With DFT (r2SCAN), we obtain for Na5Nd4Si4O16F in I-4 a modulus of rigidity of 43 GPa and an elastic modulus (E) of 112 GPa.